DFT results

At the DFT-r2SCAN level, orthorhombic Sr4GaSi3 (space group Pmm2, orthorhombic) shows a critical temperature for superconductivity with Coulomb parameter μ* = 0.10 of 0.00 K and a critical temperature for superconductivity with Coulomb parameter μ* = 0.16 of 0.00 K.
At the DFT-r2SCAN level, monoclinic La4Ag3Au (space group Pm, monoclinic) shows a small-sphere absorption in water over the 400–700 nm range of 27 μm²/μm³ and a small-sphere absorption in water over the 700–1350 nm range of 5.2 μm²/μm³.
At the DFT-r2SCAN level, triclinic La2Sb2O7 (space group P1, triclinic) shows an enthalpy of formation of -2.54 eV/atom.
According to DFT-r2SCAN, the monoclinic Ca5Au2 (100) surface (space group C2/c, monoclinic) has a specific surface energy of 0.57 J m-2.
At the DFT-r2SCAN level, orthorhombic Ba2Ge (space group Pnma, orthorhombic) (at T = 300 K) shows a lattice thermal conductivity κL in the a direction of 0.80 W/(m·K), a κL along b of 0.84 W/(m·K) and a phonon thermal conductivity parallel to c of 0.83 W/(m·K).
According to r2SCAN shifted to the HSE06 gap, monoclinic SrReO4F (space group C2/m, monoclinic) has a refractive index at 589 nm for light polarized along b of 1.69, a refractive index n at 7° from [100] (λ = 589 nm) of 1.72 and a refractive index at 589 nm for light polarized nearly perpendicular to the ab plane of 1.73.
At the r2SCAN+rVV10 shifted to the HSE06 gap level, monoclinic C12H14N4O2 (space group P21/c, monoclinic) shows a static refractive index n(0) of 1.77, an optical dielectric constant of 3.13, an optical constant n at 589 nm of 1.82, a zero-frequency electronic birefringence Δn(0) of 0.179, a Δn(589 nm) of 0.220 and an Abbe number Vd of 20.
According to DFT-r2SCAN, the V_{O}^0 defect in gamma-Na2B4O7 (under O-rich conditions, 2i site with fractional coordinates 0.17, 0.95, 0.21) has an E_f of 5.82 eV.
At the DFT-r2SCAN level, monoclinic Ca5Cu2 (space group C2/c, monoclinic) shows a G-modulus of 11 GPa and an elastic modulus (E) of 29 GPa.
At the r2SCAN+rVV10 with HSE06 band edges level, a tetragonal K2HgO2(001)/inverse perovskite K3AuO(100) stack, lattice match 2 shows a valence-band offset (K2HgO2 minus K3AuO) of -0.844 eV and a conduction-band offset (K2HgO2 minus K3AuO) of 1.04 eV.
At the DFT-r2SCAN level, the Re_{W}-H_{i} associate in 2H-WS2 shows a metastable (+1/+2) CTL above the VBM of 0.11 eV and a metastable (0/+1) CTL above the VBM of 0.04 eV.
At the DFT-HSE06 level, rhombohedral InPF6 (space group R-3m, rhombohedral) shows an optical dielectric constant of 2.25, a refractive index of 1.50, a Δn of 0.007, an optical reflectivity at photon energies below Eg of 0.040 and an electronic polarisability of 8.44 Å³ per formula unit.
At the r2SCAN+rVV10 with HSE06 band edges level, a monoclinic Al2O3(100)/cubic Ge(100) stack shows a valence-band offset (Al2O3 minus Ge) of -3.10 eV and a conduction-band offset (Al2O3 minus Ge) of 2.87 eV. In experiments on the interface of Ge with Al2O3, the conduction band offset is 2.1 eV (Al2O3's edge is the higher, film, oxide grown by ALD, internal photoemission).
According to PBEsol+DMFT, Ta4WMo (space group P4/mmm) has a largest long-lived d-shell local moment in the paramagnetic state of 0.079 μ_B, a largest unscreened (instantaneous) d-shell local moment of 1.710 μ_B and a quasiparticle mass enhancement of 1.019.
At the r2SCAN + spin-orbit coupling level, orthorhombic CsCuS4 (space group P212121, orthorhombic) (remark: The holes are so heavy that they may hop rather than move in bands, which the calculation assumes) shows an a-axis electrical conductivity per relaxation time σ/τ of the undoped material at 900 K of 0.00027 ×10¹⁸ per Ω m s, a conductivity-to-relaxation-time ratio (undoped, b direction, 900 K) of 1.3e-05 ×10¹⁸ per Ω m s and an intrinsic electrical conductivity in the c direction divided by the relaxation time at 900 K of 4.8e-06 ×10¹⁸ per Ω m s.
According to r2SCAN+rVV10, monoclinic Ba5Sb2 (space group C2/c, monoclinic) has a Vzz(Sb) of 6.34 ×10²¹ V/m², a quadrupole asymmetry parameter for antimony of 0.81, an absolute value of the nuclear quadrupole coupling constant of antimony of 83.3 MHz and a highest pure quadrupole resonance frequency of antimony of 22.7 MHz.
According to r2SCAN with HSE06 band edges, the C_{P} defect in rhombohedral HgGa4P4Se (space group R3m, rhombohedral) (3a (0, 0, 0.84), allowed μi giving the lowest defect ΔHf) has a formation energy ΔEf with the Fermi level at the center of the bandgap of 2.28 eV.
According to DFT-r2SCAN, tetragonal NbAu2Zn (space group P4/mmm, tetragonal) has a Bader partial charge averaged over Nb sites of 1.09 e, a Bader partial charge averaged over Au sites of -0.81 e and a Bader partial charge averaged over Zn sites of 0.53 e.
According to PBEsol+DMFT at 600 K with a fixed double counting, paramagnetic, monoclinic CrTa19Nb4S16 (space group Pm, monoclinic) (double counting: fixed, bands: pbesol, kelvin: 600) has a calculated paramagnetic-phase band gap from dynamical mean-field theory of 0.0 eV, a DMFT mass enhancement of 1.16, a γ_DMFT per f.u. of 27.5 mJ/(mol K²), a long-lived local magnetic moment (DMFT) of 0.72 μ_B and an instantaneous local moment (DFT+DMFT) of 2.17 μ_B.
At the DFT-r2SCAN level, monoclinic MoCr2Pt8 (space group C2/m, monoclinic) shows a n(Mo 4d) per atom summed over filled states of 5.1, a normalized first moment of the occupied Mo 4d projected density of states about EF of -3.43 eV, a n(Cr 3d) per atom summed over filled states of 4.9, a normalized first moment of the occupied Cr 3d projected density of states about EF of -2.11 eV, a n(Pt 5d) per atom summed over filled states of 8.9 and a normalized first moment of the occupied Pt 5d projected density of states about EF of -3.77 eV.
According to r2SCAN+rVV10, monoclinic Sn6PTe3S2 (space group C2/m, monoclinic) has a density of states at the Fermi level of 0.29 per eV per atom.
According to r2SCAN+rVV10, zinc-blende CdSe has a calculated band gap volume deformation potential of -2.17 eV, a pressure coefficient of the energy gap (dE_g/dp) of 40.1 meV per GPa and a calculated volume deformation potential of the minimum direct band gap of -2.17 eV.
According to DFT-r2SCAN, the cubic Ir3Ge7 (110) surface (space group Im-3m, cubic) (top layer half a plane of Ge, then IrGe) has a mean in-plane tensile surface stress of 1.0 N/m.
According to r2SCAN+U, monoclinic TiVO4 (space group Cm, monoclinic) has a 44 component of the elastic stiffness tensor in Voigt notation of 61.3 GPa, a 55 component of the elastic stiffness tensor in Voigt notation of 76.4 GPa, a 66 component of the elastic stiffness tensor in Voigt notation of 37.8 GPa, a 15 component of the elastic stiffness tensor in Voigt notation of -18.1 GPa, a 25 component of the elastic stiffness tensor in Voigt notation of 1.6 GPa and a 35 component of the elastic stiffness tensor in Voigt notation of -9.3 GPa.